rutile-type iron(II) fluoride was studied in rev-vdW-DF2 (remark: in its own antiferromagnetic order), where its total spin moment equals 0.00 μB/formula unit.